Compound; Symmetry; Functional; Result
Al2PSb; P-4m2; DFT-PBE; "volume of the conventional unit cell 100.6 Å³; number of formula units Z 1; volume per atom 25.14 Å³"
ordered Cd0.25Zn0.75O; Cm; MACE-MPA-0 (machine-learned potential); "unit cell volume 215.3 Å³; number of atoms in the cell 16; volume per atom 13.46 Å³"
AlInSb2; P3m1; PET-OMAD-S (machine-learned potential); "unit cell volume 126.8 Å³; number of formula units Z 1"
Cd2Mg4S3Se3; P3m1; DFT-r2SCAN; conventional cell volume (Z = 1) 302.8 Å³
BiMg4Pd5; P4/mmm; DFT-PBEsol; unit cell volume (10 atoms) 165.9 Å³
CFK3O3; R-3c; DFT-PBE; "volume of the unit cell (hexagonal axes) 814.5 Å³; number of formula units Z 6"
Ir7NiGe4; C2/m; DFT-PBEsol; "unit cell volume 334.5 Å³; number of atoms in the cell 24"
Ge2NiRu; P21; PET-OMat-S (machine-learned potential); "volume of the conventional unit cell (8 atoms) 110.1 Å³; volume per atom 13.76 Å³"
AgHfTi; P4/nmm; PET-OMAD-S (machine-learned potential); "unit cell volume 109.0 Å³; number of atoms in the cell 6"
BCFe2Ru; Pnnm; DFT-PBE; "conventional cell volume 185.0 Å³; number of atoms in the cell 20"
Au3BrPRb; P3m1; DFT-PBE; "cell volume (6 atoms) 195.1 Å³; volume per atom 32.51 Å³"
AgBr4Na3; Pm-3m; r²SCAN+rVV10; "cell volume 199.4 Å³; number of formula units Z 1; volume per atom 24.92 Å³"
Heusler MgNi2Sb; -; DFT-r2SCAN; "volume of the conventional unit cell 228.2 Å³; number of atoms in the cell 16; volume per atom 14.27 Å³"
AlMoSb; I4mm; DFT-r2SCAN; conventional cell volume (6 atoms) 102.3 Å³
CoMgO3; Pm-3m; DFT-PBEsol; "unit-cell volume (5 atoms) 48.41 Å³; volume per atom 9.681 Å³"
Co2Cu3; R-3m; rVV10; "conventional cell volume (hexagonal axes) 175.2 Å³; number of formula units Z 3"